{"formula": "ZnCaSrP2", "sg": "Cmc2_1", "case": "300 K", "xc": "r2SCAN", "third-order force as a percentage of the second-order force for classical thermal displacements": 18, "Γ_4ph as a percentage of Γ_total for heat-carrying phonons": 6, "percentage contribution of tunneling to thermal conductivity": 5}
{"formula": "La2W2O9", "sg": "P-1", "case": "interstitial O", "xc": "r²SCAN with HSE06 band edges", "(3+/2+) triple donor level above the valence band [eV]": 0.80, "(3+/2+) triple donor level below the conduction band [eV]": 3.69, "(2+/1+) double donor level above the valence band [eV]": 1.16, "(2+/1+) double donor level below the conduction band [eV]": 3.33, "(1+/0) donor level above the valence band [eV]": 1.37, "(1+/0) donor level below the conduction band [eV]": 3.12}
{"formula": "GaInB2N3Sb", "sg": "Cm", "xc": "r2SCAN", "atomic volume [Å³/atom]": 16.2}
{"formula": "Li5Au6Sn", "sg": "Immm", "xc": "r2SCAN", "Au 5d projected DOS at the Fermi level (states/eV per Au atom)": 0.049, "Sn 5s projected DOS at the Fermi level (states/eV per Sn atom)": 0.074, "Sn 5p projected DOS at the Fermi level (states/eV per Sn atom)": 0.49}
{"formula": "monoclinic cupric oxide", "sg": "C2/c", "xc": "RPBE", "remark": "in its own antiferromagnetic order", "net magnetic moment μ [μB/atom]": 0.00}
{"formula": "ordered BaI1.5Br0.5", "sg": "C2/m", "case": "300 K", "xc": "r²SCAN+rVV10", "frequency at 50% cumulative lattice thermal conductivity for 100 nm grains [cm^-1]": 21, "frequency at 90% cumulative lattice thermal conductivity for 100 nm grains [cm^-1]": 53}
{"formula": "α-beryllium oxide", "case": "nearest-neighbor V_{Be}–V_{O} pair", "xc": "HSE06", "remark": "v_Be–v_O(-4) is lower with its parts further apart; v_Be–v_O(-4) may not be converged", "metastable (3-/4-) transition level above the valence band [eV]": 9.20, "metastable (3-/4-) transition level below the conduction band [eV]": 0.38}
{"formula": "NbK3O4", "sg": "I4/mmm", "xc": "optB88-vdW", "theoretical minimum direct band gap [eV]": 0.759}
{"formula": "Zn3BaO4", "sg": "Cmc2_1", "xc": "r2SCAN", "net magnetic moment μ [μB/atom]": 0.00}
{"formula": "ZnMnBaP", "sg": "P4/nmm", "xc": "r²SCAN+rVV10", "imaginary dielectric function ε2 (interband only) at 0.5 eV": 47, "imaginary dielectric function ε2 (interband only) at 0.75 eV": 32, "imaginary dielectric function ε2 (interband only) at 1 eV": 21, "imaginary dielectric function ε2 (interband only) at 1.25 eV": 15, "imaginary dielectric function ε2 (interband only) at 1.5 eV": 12, "imaginary dielectric function ε2 (interband only) at 2 eV": 8.1}
{"formula": "TiSn3O8", "sg": "Immm", "case": "Cl on O's site, site 8m at 0.24 0 0.19, in the growth that favours it most", "xc": "r²SCAN with HSE06 band edges", "remark": "further charges may be stable", "charge-state 0 formation energy (EF at the VB maximum) [eV]": 2.71}
{"formula": "InLa7", "sg": "Fm-3m", "xc": "r2SCAN", "reflectivity for light of wavelength 450 nm [%]": 70, "reflectivity for light of wavelength 550 nm [%]": 76, "reflectivity for light of wavelength 633 nm [%]": 73, "reflectivity for light of wavelength 650 nm [%]": 72}